When a random alloy of Cd0.375Zn0.625S in P63mc is calculated with HSE06 hybrid DFT, the calculated Eg^SOC is 2.84 eV and the calculated band gap bowing parameter is 0.72 eV. When La₆RuAu₅ in Immm is calculated with r2SCAN meta-GGA, the color coordinate L* is 82, the CIE a* is -4, the CIELAB b* is 10 and the C* is 11. When conduction electrons in Hg₃S₂F₂ in I2₁3 is calculated with r2SCAN + spin-orbit coupling, the max. power factor/τ (T = 300 K) is 2.4 ×10¹⁰ W/(m K² s), the max. power factor/τ (T = 600 K) is 6.6 ×10¹⁰ W/(m K² s) and the max. power factor/τ (T = 900 K) is 12 ×10¹⁰ W/(m K² s). When the Ag (111)/WSe₂ monolayer contact is calculated with r2SCAN+rVV10, the work of adhesion W_adh for rigid separation is 0.624 J/m2, the interfacial spacing is 2.85 angstrom, the contact work function is 4.56 eV and the E_vac(with sheet) − E_vac(without sheet) is -0.547 eV. When cerium fluorosulfide (CeSF) in P4/nmm is calculated with r2SCAN meta-GGA, the magnetic polarization J is 0.21 T. When a substitutional Zn impurity at the Ga site neighboring a substitutional N impurity at the O site in β-gallium sesquioxide in C2/m is calculated with HSE06 hybrid DFT, the E_bind (energy cost of separating the pair) for Fermi energy at mid-gap is 0.03 eV, the E_bind (energy cost of separating the pair) for Fermi energy at the conduction band edge is -0.73 eV and the E_bind (energy cost of separating the pair) for neutral pair from neutral constituents is 1.14 eV. When Ca₆Mg₅Al in Immm is calculated with r2SCAN meta-GGA, the electric field gradient Vzz at Al is -0.13 ×10²¹ V/m², the electric field gradient asymmetry η at the aluminum nucleus is 0.09, the modulus of the aluminum nuclear quadrupole coupling e²Qq/h is 0.460 MHz and the frequency of the uppermost Al NQR line is 0.138 MHz. We ran r2SCAN meta-GGA on TiAl3-type VPt₃ and found that its a-axis length is 3.861 angstrom, its unit-cell edge length c is 7.904 angstrom, its mass per unit volume is 17.93 g/cc, its ⟨dNN⟩ is 2.730 angstrom, its minimum first-shell distance around V is 2.730 angstrom and its longest center-to-vertex distance in the V coordination polyhedron is 2.762 angstrom. Measurements on it find a = 3.86 Å (TiAl3 type (DO22)). When ordered CdTe₀.₂S₀.₈ in R3m is calculated with r2SCAN + spin-orbit coupling (remark: The undoped crystal's own electrons and holes change the coefficient by 10 μV/K or more up to 10¹⁹ per cm³ at 300 K, up to 10¹⁹ at 600 K and up to 10²⁰ at 900 K, and the second set's often at heavier doping and lower temperature too. Those values, of which some even have their sign reversed, hang on the gap, and on giving electrons and holes the same relaxation time. r2SCAN can close a real gap. HSE06 gives these bands a gap of 0.31 eV), the S_undoped(600 K) with DOS scattering is -88 μV/K and the S_undoped(900 K) with DOS scattering is -86 μV/K. We ran r2SCAN+rVV10 on Ba2TeBr2F in Ibam and found that its density of states at the Fermi energy is 0.17 per eV per atom. When SrZnO₂ (001)/BaMoO₄ (101) is calculated with r2SCAN+rVV10 with HSE06 band edges, the hole barrier from SrZnO₂ into BaMoO₄ is 2.16 eV and the electron barrier from BaMoO₄ into SrZnO₂ is 0.49 eV. We ran r2SCAN, Reuss's bound at 300 K on Hf₄ZnC₂N in R3̄m and found that its bulk modulus (Reuss bound) at 300 K calculated with r²SCAN is 166.4 GPa. When NbV₂Se₄S₂ in P3m1 is calculated with r2SCAN+rVV10, the niobium site moment is 0.44 Bohr magnetons. When Sc2MoC2 in C2/c is calculated with r2SCAN meta-GGA, the color coordinate L* is 65, the CIE a* is 6, the CIELAB b* is -4 and the C* is 7. We ran HSE06 + spin-orbit coupling on conduction electrons in Sr₂Mg(BO₃)₂ in C2/m and found that its max. power factor/τ (T = 300 K) is 3.2 ×10¹⁰ W/(m K² s), its max. power factor/τ (T = 600 K) is 11 ×10¹⁰ W/(m K² s) and its max. power factor/τ (T = 900 K) is 24 ×10¹⁰ W/(m K² s). We ran HSE06+BSE on a two-dimensional structure of zirconium(IV) selenide (ZrSe₂) in P6̄m2 (1 layer) and found that its binding energy of the first direct exciton is 0.901 eV and its energy of the first bright exciton is 1.360 eV.